| Crystal | Space group | System | Functional | Result |
|---|---|---|---|---|
| tetragonal Ag2MgSiTe4 | No. 121 | substitutional chromium impurity at the silicon site | the study of a defect (r²SCAN+rVV10, along one configuration coordinate) | full width at half-maximum (FWHM) of the defect-related PL band at room temperature 0.22 eV; defect electron-phonon coupling strength (Huang-Rhys S) 12.3 |
| Cu3Ga3Te4Se2 | C2 | Co on Cu's site | the study of a defect (r²SCAN+rVV10, along one configuration coordinate) | full width at half-maximum (FWHM) of the defect-related PL band at room temperature 0.16 eV |
| Li$_{2}$TaNbO$_{6}$ | #146 | Sn$_\text{Ta}$ | the study of a defect (r²SCAN, along one configuration coordinate) | full width at half-maximum (FWHM) of the defect-related PL band at room temperature 0.72 eV; defect electron-phonon coupling strength (Huang-Rhys S) 23.9 |
| MgV$_{2}$O$_{6}$ (magnesium metavanadate) | #12 | Hf$_\text{V}$ | the study of a defect (r²SCAN, along one configuration coordinate) | full width at half-maximum (FWHM) of the defect-related PL band at room temperature 0.56 eV; defect electron-phonon coupling strength (Huang-Rhys S) 14.6 |